First-principles data

Q: What does r²SCAN give for As2 O8 Ra1 Ti1 in C2/m, No. 12?
A: The As–O nearest-neighbor distance is 1.66 angstrom, the Ti–O nearest-neighbor distance is 1.90 angstrom and the Ra–O nearest-neighbor distance is 2.86 angstrom.

Task: estimate the WC result for the (100) Pt2 Rh1 Zn1 surface in I4/mmm, No. 139 (7.7 Å thin film).
Answer: theoretical Eg 0.0 eV

Q: What does r²SCAN give for a neutral Se interstitial in SrCuMnSe3 in Cmcm (36-atom cell)?
A: The maximum atomic displacement in the host lattice is 0.556 angstrom.

Task: estimate the r2SCAN with HSE06 band edges result for fluorine on the oxygen site in F1 Na5 Nd4 O16 Si4 in I-4, No. 82 (8g (0.2, 0.77, 0.05), in the defect's most favourable growth limit).
Answer: defect formation energy ΔHD,q (q = +1, EF = EV) -3.21 eV, defect formation energy ΔHD,q (q = 0, EF = EV) 2.03 eV and defect formation energy ΔHD,q (q = -1, EF = EV) 6.95 eV

Task: estimate the PBE0 result for a pair made of carbon incorporated on the nitrogen sublattice and lithium incorporated on the aluminum sublattice in 2H-aluminum nitride (remark: C_N–Li_Al(+5) can rearrange into a lower defect; C_N–Li_Al(+5) may not be converged; C_N–Li_Al(+4) can rearrange into a lower defect; C_N–Li_Al(+4) may not be converged; C_N–Li_Al can rearrange into a lower defect).
Answer: (5+/4+) CTL above the VBM 0.74 eV

Q: What does HSE06 give for a neutral Cu vacancy (site 1 of 4) in Cu6InSi in Pmm2 (32-atom cell, from the pure elements) (remark: doubtful: it includes the strain energy of another functional's geometry)?
A: The defect formation enthalpy ΔHf is 0.7 eV.

Q: What does r²SCAN give for BaMgCr2O8 in P-3m1?
A: The n-type DOS effective mass is 10 m_0, the effective conduction band density of states (300 K) is 8e+20 cm^-3, the CB1–CB2 separation is 0.00 eV, the hole effective mass is 2.4 m_0, the hole density-of-states effective mass is 4.2 m_0 and the effective DOS Nv (T = 300 K) is 2.1e+20 cm^-3.

Task: estimate the r2SCAN+rVV10 result for Au1 Cl2 Cs3 in Immm, No. 71.
Answer: elastic stiffness C11 21.9 GPa, elastic stiffness C12 3.3 GPa, elastic stiffness C13 18.0 GPa, elastic stiffness C22 36.2 GPa, elastic stiffness C23 3.4 GPa and elastic stiffness C33 22.7 GPa